First-principles data

Crystal	Space group	Theory	Result
Co2PdSn4	R-3m	MACE-MPA-0 (machine-learned potential)	volume of the conventional unit cell (hexagonal axes, Z = 3) 407.1 Å³
EuRu2Ga2B	P4/mmm	DFT (r2SCAN)	cell volume 97.08 Å³; number of atoms in the cell 6; volume per atom 16.18 Å³
Zn2VO4	Fd-3m	MACE-MPA-0 (machine-learned potential)	unit-cell volume 619.3 Å³; number of atoms in the cell 56
GaAl4N2Sb3	I-4m2	r2SCAN+SOC	volume of the conventional unit cell (20 atoms) 389.1 Å³; volume per atom 19.45 Å³
Mg2Cr5S7	P1	DFT (r2SCAN)	unit cell volume 236.3 Å³; number of formula units Z 1
tetradymite-type Hf2PTe2	-	DFT (r2SCAN)	volume of the conventional unit cell (hexagonal axes) 385.1 Å³; number of formula units Z 3; volume per atom 25.67 Å³
RhNi3Se8	P-3m1	r2SCAN+rVV10	conventional cell volume 221.6 Å³; number of formula units Z 1; volume per atom 18.47 Å³
KSrBiI6	P312	DFT (PBEsol)	unit cell volume 422.5 Å³; number of formula units Z 1; volume per atom 46.95 Å³
LiCdBi	Cmcm	r2SCAN+rVV10	volume of the conventional unit cell (Z = 4) 286.7 Å³
Rb2H(BH4)	Imm2	DFT (r2SCAN)	unit cell volume (Z = 2) 257.4 Å³
Ti2CoNiPt4Al4	Cm	DFT (r2SCAN)	unit cell volume (24 atoms) 337.4 Å³; volume per atom 14.06 Å³
ordered Rb2KAs0.5P0.5	C2/m	hybrid DFT (HSE06)	volume of the unit cell 1276 Å³; number of atoms in the cell 32